First-principles data

crystal  symmetry  method  remark  result
Li$_2$CuSb  P6$_3$/mmc, No. 194  HSE  without scattering by electrons; metallic, and in good metals electrons carry most of the heat; the lattice part leaves out scattering by electrons, so may be too high  lattice thermal conductivity κ$_a$ at 300 K (Boltzmann transport, HSE06 hybrid functional) 4.79 W/(m K); κ$_{lat}$ along the b axis at 300 K from the phonon Boltzmann equation in HSE06 4.79 W/(m K); phonon thermal conductivity along c at 300 K from Boltzmann transport calculations with the HSE06 hybrid functional 2.67 W/(m K); average lattice thermal conductivity without isotope scattering at 300 K from the Boltzmann transport equation using HSE06 4.12 W/(m K); κ$_L$ along the highest-κ$_L$ direction (BTE, HSE06, 300 K) 4.79 W/(m K)
wurtzite-derived MgGeN$_2$  -  HSE  -  lattice thermal conductivity κ$_a$ at 300 K (Boltzmann transport, HSE06 hybrid functional) 64.21 W/(m K); κ$_{lat}$ along the b axis at 300 K from the phonon Boltzmann equation in HSE06 67.21 W/(m K); phonon thermal conductivity along c at 300 K from Boltzmann transport calculations with the HSE06 hybrid functional 69.63 W/(m K); phonon mean free path at 50% cumulative lattice thermal conductivity at 300 K (BTE, HSE06) 290.6 nm; average lattice thermal conductivity without isotope scattering at 300 K from the Boltzmann transport equation using HSE06 73.84 W/(m K); τ$_{4ph}$⁻¹/τ$_{tot}$⁻¹ for heat-carrying phonons at T = 300 K (HSE06, Boltzmann equation) 1.9 %
Ti$_2$O(PO$_4$)$_2$  C2/m, No. 12  HSE  -  lattice thermal conductivity κ$_a$ at 300 K (Boltzmann transport, HSE06 hybrid functional) 3.76 W/(m K); κ$_{lat}$ along the b axis at 300 K from the phonon Boltzmann equation in HSE06 7.76 W/(m K); phonon thermal conductivity along c at 300 K from Boltzmann transport calculations with the HSE06 hybrid functional 3.18 W/(m K); phonon mean free path at 50% cumulative lattice thermal conductivity at 300 K (BTE, HSE06) 13.4 nm; average lattice thermal conductivity without isotope scattering at 300 K from the Boltzmann transport equation using HSE06 4.82 W/(m K); τ$_{4ph}$⁻¹/τ$_{tot}$⁻¹ for heat-carrying phonons at T = 300 K (HSE06, Boltzmann equation) 20.1 %